Computed values

orthorhombic SrBi2Ta2O9 (Aea2), vacant O site, site 4a at 0 0 0.49; r2SCAN with HSE06 band edges (remark: further charges may be stable; By its imaginary polar vibration the perfect crystal would distort at 0 K, and these numbers are for the undistorted form); transition level above valence band (+2/+1): 3.69 eV; transition level below conduction band (+2/+1): 0.01 eV; transition level above valence band (+1/0): 3.70 eV; transition level below conduction band (+1/0): 0.00 eV
monoclinic GaAl2As3 (Cc), vacant As site, site 4a at 0.37 0.42 0.12; DD-RSH-CAM (remark: further charges may be stable); transition level above valence band (-2/-3): 2.07 eV; transition level below conduction band (-2/-3): 0.09 eV